Calculated properties

Q: What does r²SCAN+U+rVV10 give for Rb3NaMn2Br9 (P-3m1)?
A: The minimum manganese–bromine bond distance d_min is 2.55 angstrom, the minimum sodium–bromine bond distance d_min is 2.79 angstrom and the minimum rubidium–bromine bond distance d_min is 3.72 angstrom.

Q: What does r2SCAN meta-GGA give for MgNb3S6 (P6322)?
A: The minimum niobium–sulfur bond distance d_min is 2.47 angstrom and the minimum magnesium–sulfur bond distance d_min is 2.56 angstrom.

Q: What does r²SCAN+U+rVV10 give for Fe2PuCl8 (C2/m)?
A: The minimum iron–chlorine bond distance d_min is 2.17 angstrom and the minimum plutonium–chlorine bond distance d_min is 2.64 angstrom.

Task: estimate the r2SCAN meta-GGA result for Ti2PdIn (P21/m).
Answer: nearest-neighbour Ti–Ti distance 2.82 angstrom and minimum palladium–indium bond distance d_min 2.83 angstrom

Q: What does r²SCAN+rVV10 give for TbUSe4 (C2/m)?
A: The minimum uranium–selenium bond distance d_min is 2.72 angstrom and the minimum terbium–selenium bond distance d_min is 2.86 angstrom.

Task: estimate the r2SCAN meta-GGA result for Sc2O2Te (P63/mmc).
Answer: minimum scandium–oxygen bond distance d_min 2.10 angstrom and minimum scandium–tellurium bond distance d_min 2.99 angstrom

Task: estimate the r2SCAN meta-GGA result for SrIn4Sn (P6/mmm).
Answer: nearest-neighbour In–In distance 3.01 angstrom, minimum indium–tin bond distance d_min 3.41 angstrom and minimum strontium–tin bond distance d_min 3.55 angstrom

Q: What does r²SCAN+U give for MgCo4P12O36 (P1)?
A: The minimum phosphorus–oxygen bond distance d_min is 1.46 angstrom, the minimum cobalt–oxygen bond distance d_min is 1.93 angstrom and the minimum magnesium–oxygen bond distance d_min is 1.94 angstrom.

Task: estimate the r2SCAN meta-GGA result for Y2FeGa (P4/mmm).
Answer: minimum yttrium–iron bond distance d_min 3.03 angstrom and minimum yttrium–gallium bond distance d_min 3.09 angstrom

Task: estimate the r²SCAN+U result for KZnCrF6 (P-31c).
Answer: minimum chromium–fluorine bond distance d_min 1.92 angstrom, minimum zinc–fluorine bond distance d_min 2.04 angstrom and minimum potassium–fluorine bond distance d_min 2.65 angstrom

Q: What does r2SCAN meta-GGA give for Sr3Ag9In2 (Immm)?
A: The nearest-neighbour Ag–Ag distance is 2.79 angstrom, the minimum silver–indium bond distance d_min is 2.85 angstrom and the minimum strontium–silver bond distance d_min is 3.29 angstrom.

Q: What does r2SCAN meta-GGA give for NdV2O6(IO3) (Pbcm)?
A: The minimum vanadium–oxygen bond distance d_min is 1.63 angstrom, the minimum iodine–oxygen bond distance d_min is 1.79 angstrom and the minimum neodymium–oxygen bond distance d_min is 2.40 angstrom.